Calculated properties

Compound & Space group & System & Method & Result \\
\hline
In$_{3}$BP$_{3}$Sb & Amm2, no. 38 & - & hybrid DFT (HSE06) & volume 23.6 Å³ per atom \\
hafnium vanadium nitride HfV$_{2}$N & P4/nmm, no. 129 & - & DFT (r2SCAN) & lowest optical phonon at the zone centre (negative if imaginary) 81.40 cm⁻¹ \\
Ca$_{2}$Cu$_{4}$SeS$_{3}$ & Cm, no. 8 & - & DFT-PBEsol & energy of formation -0.95 eV per atom \\
KY(BH4)4 & Cmcm & holes & HSE06 with spin–orbit coupling & highest power factor over relaxation time (300 K) 8.6 ×10¹⁰ W/(m K² s) \\